Calculated properties

Formula  Space group  Functional  Net moment per formula unit [μB]
Cs2Cu2USe4  C2/m  r²SCAN+rVV10  0.00